Formula, Space group, Case, Method, Remark, Result
Y2RhAu3Al4, P-4m2, -, DFT-r2SCAN, -, DOS at the Fermi level (SOC included) 0.53 per eV per atom
CaPdCuGe2, I-4m2, -, DFT-r2SCAN, -, hyperbolic bandwidth 0.00 eV; interband ε2 averaged over 800–2500 nm 18
KCu4S3, P4/mmm, -, DFT-r2SCAN, -, ε1 at 633 nm 4.9; imaginary dielectric function ε2(633 nm) 1.0
Nd(HCO2)3, R3m, -, DFT-HSE06, -, high-frequency relative permittivity 2.82; index of refraction 1.68; birefringence 0.018; reflectance in the transparent region below the gap 0.064; electronic dipole polarizability 11.9 Å³ per formula unit
CaBi2ZrO6, R3, -, DFT (LDA), doubtful, mh* (harmonic average over directions) 3.081 m_e
CsAg3Se2, C2/m, positive charge carriers (holes), r2SCAN+SOC, "The undoped crystal's own electrons and holes change the coefficient by 10 μV/K or more up to 10¹⁸ per cm³ at 600 K and up to 10¹⁹ at 900 K, and the second set's often at heavier doping and lower temperature too. Those values, of which some even have their sign reversed, hang on the gap, and on giving electrons and holes the same relaxation time. r2SCAN usually makes a gap too narrow. HSE06 gives these bands a gap of 0.94 eV", 900 K Seebeck coefficient when doped to 1e+18 carriers per cubic centimeter -121 μV K⁻¹; 900 K Seebeck coefficient when doped to 1e+19 carriers per cubic centimeter 262 μV K⁻¹; 900 K Seebeck coefficient when doped to 1e+20 carriers per cubic centimeter 297 μV K⁻¹; 900 K Seebeck coefficient when doped to 1e+21 carriers per cubic centimeter 132 μV K⁻¹
Ti2PdIn, P2_1/m, -, DFT-r2SCAN, -, maximum integrated spin magnetization within an atomic sphere 1.03 μ_B
a-Sn0.15Ge0.5Sb0.05Te0.3, -, -, r2SCAN+rVV10, a learned potential made the glass, mass density ρm 5.70 g/cm^3
La4AsN2, Cmcm, -, DFT-r2SCAN, -, first-neighbor distance r(La–N) 2.40 angstrom; first-neighbor distance r(La–As) 2.99 angstrom
BiSeBr, R3m, -, PET-OMat-S+D3(BJ) (machine-learned potential), -, heat of formation -0.68 eV per atom
C16H14FeN5O3S, P-1, -, r2SCAN+rVV10, -, E_above_hull 296 meV/atom; cohesive energy 5.01 eV per atom; crystallographic density Dx 1.65 g/cm^3
RbNa2H3, Immm, [001] axis strained uniaxially by +0.75%, DFT (LDA), -, frequency of the lowest Γ-point optical mode (negative values denote imaginary frequencies) 81.71 cm^-1
Ca2Au4ZnGe3, P-4m2, -, DFT-r2SCAN, -, heat of formation -0.49 eV per atom
Zn2BeO3, Imm2, "nitrogen atom occupying an oxygen lattice site, 4d site at (0, 0.15, 0.21), at the chemical potential limit giving the lowest defect formation energy", r2SCAN with HSE06 band edges, -, E_form (EF at midgap) 2.55 eV
Ca2TaIr3, P63/mmc, -, DFT-r2SCAN, -, DOS at the Fermi level (SOC included) 0.56 per eV per atom; cohesive energy per atom with spin-orbit coupling (SOC) 5.76 eV per atom
BSeF, C2/m, -, r2SCAN+rVV10, -, E_above_hull 88 meV/atom; cohesive energy 4.66 eV per atom; crystallographic density Dx 3.70 g/cm^3